Computed values

| Formula | Space group | Case | Method | Remark | Depth of empty surface states below the conduction band minimum [eV] | Isotropic surface stress f (tensile positive) [N/m] |
|---|---|---|---|---|---|---|
| MgNi₂O₃ | Immm | (010) facet, top layer MgNi₂O₃, then MgNi₂O₃ | r2SCAN+U | - | 0.56 | 3.5 |
| BaNd2PtO5 | P4/mbm | (100) surface, ending in Nd over 2 O | r2SCAN | The ionisation energy lies outside the usual range, so it may be wrong; 4f levels left out | 2.23 | 0.4 |
| Ag₂ZnMnO₄ | P2/m | (11-1) facet, top layer O, then O and Ag₂ZnMn | r2SCAN+U | - | 0.29 | 0.9 |
| BiF3 | Pnma | (001) surface, ending in F (out of 3 F) over 2 F (out of 3 F) and Bi | r2SCAN | - | 0.27 | -0.1 |
| Ca₅P₃H | P6₃/mcm | (10-11) facet, top layer a half layer of Ca₂H, then P | r2SCAN | - | 0.12 | 0.1 |
| BaMnP2O7 | P21/c | (001) surface, ending in O over Ba | r2SCAN+U | - | 0.21 | 0.7 |